Computed values

As₂Te₂Se (R3̄m) by rev-vdW-DF2 => unit cell volume (hexagonal axes, 15 atoms) 400.1 Å³
thenardite (Na₂SO₄) by PBE+D3 => unit-cell volume (Z = 8) 706.7 Å³
Nb₂Sn₃Te₁₀ (C2/m) by rVV10 => volume of the unit cell 954.5 Å³, number of formula units Z 2
KNa2P (Pmmn) by PET-OMAD-S (machine-learned potential) => volume of the unit cell 221.2 Å³, number of formula units Z 2, volume per atom 27.65 Å³
Ac₂MgSiN₄ (Pnma) by r2SCAN+rVV10 => conventional cell volume 472.3 Å³, number of formula units Z 4
YLi₃ (Fm3̄m) by r2SCAN meta-GGA => unit-cell volume (Z = 4) 378.3 Å³
CoPd (R-3m) by EAM (force field) => unit-cell volume (hexagonal axes) 79.26 Å³, number of formula units Z 3, volume per atom 13.21 Å³
PtCoO₂ delafossite by PET-OMAD-S (machine-learned potential) => unit cell volume (hexagonal axes) 120.8 Å³, number of atoms in the cell 12